* Mg5SeS4 (space group I4/mmm): r2SCAN meta-GGA zz component of the Se electric-field-gradient tensor in its principal axis system 1.06 ×10²¹ V/m², asymmetry parameter of the electric field gradient at Se 0.00
* CuBiSe$_{2}$ (space group #62): r2SCAN+rVV10 magnitude of C$_{Q}$(Cu) 1.77 MHz, highest nuclear quadrupole resonance frequency of copper 0.896 MHz
* PtSnO$_{4}$, Ge$_{\mathrm{Sn}}$ in a sheet, Ge doping level: 25%: DFT (PBEsol) EA 5.24 eV
* HfLaF$_{7}$ (space group #4): r2SCAN meta-GGA stiffness matrix element C$_{11}$ 80.3 GPa, stiffness matrix element C$_{12}$ 48.8 GPa, stiffness matrix element C$_{13}$ 26.2 GPa, stiffness matrix element C$_{22}$ 51.1 GPa, stiffness matrix element C$_{23}$ 16.1 GPa, stiffness matrix element C$_{33}$ 113 GPa